DFT results

Q: What does PBEsol give for TbCoGeH₂ in P6₃/mmc (remark: 4f levels left out)?
A: The calculated energy band gap is 0.00 eV.

Q: What does r2SCAN give for In in Cmce?
A: The E_form is -0.02 eV atom⁻¹.

Task: estimate the r²SCAN+rVV10 result for LiHgVO4 in P-421m.
Answer: electron eff. mass (ab plane) 0.72 m₀

Q: What does r2SCAN give for Li₅OsO₅ in C2/m?
A: The highest spin moment in any atom-centred sphere is 1.22 Bohr magnetons.

Task: estimate the r²SCAN+U result for Zn2FeSbO6 in R3.
Answer: splitting between the top valence band and the next same-spin band 0.02 eV

Task: estimate the r2SCAN result for CaHfAs₂ in R3̄m.
Answer: Drude plasma frequency 2.01 eV, r.m.s. Fermi speed 5.78 ×10⁵ m/s, ρλ 71.5 ×10⁻¹⁶ Ω m², ω_p,min 1.71 eV, maximum plasma frequency 2.14 eV and ρ × λ (best axis) 63.8 ×10⁻¹⁶ Ω m²

Task: estimate the r2SCAN result for NaSrPd₄ in F4̄3m.
Answer: main component V_zz of the EFG tensor at Na 0.00 ×10²¹ V/m², main component V_zz of the EFG tensor at Sr 0.00 ×10²¹ V/m², main component V_zz of the EFG tensor at Pd -7.96 ×10²¹ V/m², η_Q(Pd) 0.00, size of the Pd NMR quadrupolar coupling C_Q 127 MHz and maximum palladium nuclear quadrupole resonance (NQR) frequency 38.1 MHz

Q: What does PBEsol+DMFT at 600 K, paramagnetic give for Gd₃RuO₆ in Ia3̄ (double counting: following, bands: pbesol, kelvin: 600)?
A: The E_g (DMFT, paramagnetic) is 0.9 eV, the maximum single-axis long-lived local moment of the paramagnetic phase from DMFT is 0.97 Bohr magnetons and the largest DMFT instantaneous on-site magnetic moment (z component) is 1.37 Bohr magnetons.

Q: What does r²SCAN+D3(BJ) give for AuF₂ in Cmce (under uniaxial strain of +2% in the [001] direction, other dimensions fixed)?
A: The minimum optical phonon frequency ω_min at the Γ point (imaginary modes negative) is -110.0 1/cm.

Task: estimate the r²SCAN and r²SCAN+rVV10 result for Ba2Mg2P3 in C2/m.
Answer: highest polar LO phonon frequency 371 1/cm

Q: What does r²SCAN+rVV10 with HSE06 band edges give for cubic Na₂S(110) on tetragonal SrAu₂O₄(112)?
A: The band offset VBM(Na₂S) − VBM(SrAu₂O₄) is 0.631 eV and the band offset CBM(Na₂S) − CBM(SrAu₂O₄) is 1.09 eV.

Task: estimate the DD-r²SCANH result for K₂Li₄SbAs in Pmm2 ((001)-plane biaxial strain: +1.5%).
Answer: strong-absorption onset (α = 10 μm⁻¹) 3.044 eV, reflectance R at λ = 589 nm 20.08 %, optical constant n at 589 nm 2.623, extinction coefficient κ (λ = 589 nm) 0.049, optical constant n at 193 nm 1.043 and extinction coefficient κ (λ = 193 nm) 1.866

Task: estimate the HSE06 + SOC result for free holes in Mg₃Ta₆O₁₁ in P3̄m1.
Answer: thermoelectric power at 600 K and a carrier density of 1e+18 cm⁻³ 655 uV/K, thermoelectric power at 600 K and a carrier density of 1e+19 cm⁻³ 457 uV/K, thermoelectric power at 600 K and a carrier density of 1e+20 cm⁻³ 264 uV/K and thermoelectric power at 600 K and a carrier density of 1e+21 cm⁻³ 102 uV/K

Task: estimate the HSE06 result for RbLiZrS₃ in Cmcm.
Answer: calculated energy band gap 2.20 eV

Task: estimate the r²SCAN+rVV10 result for C₈H₈N₂O₂S₄Zn in P1̄.
Answer: calculated energy band gap 3.06 eV

Task: estimate the r²SCAN+rVV10 result for MgO in Fm-3m.
Answer: magnetization M 0.00 Bohr magnetons per atom

Q: What does r2SCAN give for Ba₂Ta₂O₇ in Imma?
A: The shortest Ta–O distance is 1.93 Å and the shortest Ba–O distance is 2.51 Å.

Q: What does HISS give for the RuRh₃(101̄0) surface in P6₃/mmc (9.3 Å thick layer)?
A: The calculated energy band gap is 0.00 eV.

Task: estimate the r²SCAN+rVV10 shifted to the HSE06 gap result for Cs₂VTeSe₂ in C2/m.
Answer: long-wavelength index of refraction 2.19, high-frequency dielectric constant ε_∞ 4.81, optical constant n at 589 nm 2.46, zero-frequency electronic birefringence Δn(0) 0.347, Δn at 589 nm 0.639 and photon energy at which the direct absorption coefficient reaches 1 μm⁻¹ 2.15 eV

Q: What does PBEsol give for Mg₄InGaP₂N₈ in Pm?
A: The calculated minimum vertical band gap is 2.187 eV.

Task: estimate the r2SCAN result for ZnTe₂O₅ in Pbcn.
Answer: calculated energy band gap 2.72 eV

Q: What does r²SCAN+rVV10 give for melt-quenched amorphous Zr–Hf–La–O–N (29 at.% Zr, 3.5 at.% Hf, 2.1 at.% La, 60.2 at.% O and 5.2 at.% N) (remark: a learned potential made the glass; this method failed its lab check; its conductivities tend to be low)?
A: The Allen–Feldman thermal conductivity κ_AF at T = 600 K is 1.10 W/(m K).

Task: estimate the r²SCAN with HSE06 band edges result for Cl at the O position in H-LaBO₃ (site 2e, (x, y, z) = (0.83, 0.25, 0.88), μ limit with the lowest defect E_form).
Answer: formation energy with the Fermi level at midgap 2.01 eV

Experiment gives the interface of InP with GaAs a conduction band offset of 0.43 eV (in size).
Q: What does r²SCAN+rVV10 give for F-43m GaAs(111)B on F-43m InP(111)A, fit 3 (remark: not checked against measurements)?
A: The band offset VBM(GaAs) − VBM(InP) is 0.36 eV and the band offset CBM(GaAs) − CBM(InP) is 0.23 eV.

Q: What does r2SCAN give for ScZr8 in P6/mmm?
A: The bulk modulus K is 93 GPa.

Q: What does r²SCAN+rVV10 give for RaBrF in P4/nmm?
A: The Br 4p electron count per atom (filled states) is 5.8, the DOS-weighted average of E − E_VBM over occupied Br 4p states is -0.63 eV, the F 2p electron count per atom (filled states) is 5.8 and the DOS-weighted average of E − E_VBM over occupied F 2p states is -2.51 eV.

Q: What does r2SCAN give for Gd₃Mg₂Au₃In in Amm2?
A: The size of the In NMR quadrupolar coupling C_Q is 117 MHz and the maximum indium nuclear quadrupole resonance (NQR) frequency is 19.0 MHz.

Task: estimate the r²SCAN+rVV10 result for Na2SnGeSe4 in Pmn21.
Answer: volume 28.2 Å3/atom

Task: estimate the r²SCAN+rVV10 result for ordered Mg₀.₅Zn₀.₅Br₂ in C2/m.
Answer: Zn 3d electron count per atom (filled states) 10, DOS-weighted average of E − E_VBM over occupied Zn 3d states -5.40 eV, Br 4p electron count per atom (filled states) 5.6 and DOS-weighted average of E − E_VBM over occupied Br 4p states -1.55 eV

Q: What does HSE06 + SOC give for electrons in Zn2P2S6 in C2/m?
A: The highest power factor normalised by the relaxation time at room temperature with a Seebeck coefficient of magnitude no less than 100 microvolts per K is 2.7 ×10¹⁰ W/(m K² s).

Task: estimate the r²SCAN+rVV10 result for P4/mmm FePd(001) on P6/mmm YSi2(10-10).
Answer: work of separation 3.20 J m⁻², shortest nearest-neighbor distance across the interface 2.31 Å and V_CPD -0.08 eV

Task: estimate the r2SCAN result for Ir₃AlGe₃ in P4₁2₁2.
Answer: magnetization M 0.00 Bohr magnetons per atom